Compound & Symmetry & System & Theory & Remark & Result \\
\hline
orthorhombic ZrTaN3 (111) & Ibca & - & r2SCAN & - & surface ionization potential 5.48 eV \\
tetragonal Sc4RhAl3 & P4/mmm & - & r2SCAN & - & CIE 1976 lightness 81; CIE a* -1; CIELAB b* (+ yellow, − blue) 7; colour coordinate C* (CIELAB) 8 \\
tetragonal Ni5Rh4 & I4/mmm & - & r2SCAN & - & net spin moment 0.91 μB/atom \\
monoclinic CdPtBr5 & C2/c & - & r²SCAN+rVV10 & - & net spin moment 0.00 μB/atom \\
hexagonal La2O3 & P-3m1 & Hf on La's site next to Sr on La's site & HSE06 & shallow levels aren't counted & highest charge state in which the defect is stable 1 e; lowest charge at which the defect is stable -2 e \\
ZnSnP2(110) on a Si(110) substrate & - & - & r²SCAN+rVV10 & not checked against measurements & VBO (film relative to the substrate) -0.20 eV; CBO (film relative to the substrate) 0.34 eV \\
trigonal TlZnRuCl6 & P312 & - & r²SCAN+rVV10 & - & ΔE to next VB (same spin) 0.03 eV \\
tetragonal HfVSi & P4/nmm & - & PBEsol+DMFT at 600 K with a fixed double counting & - & share of the density of states projected onto magnetic ions at the poorer gap edge in dynamical mean-field theory (0 if there is no gap or a wide band sets it) 0.00 % \\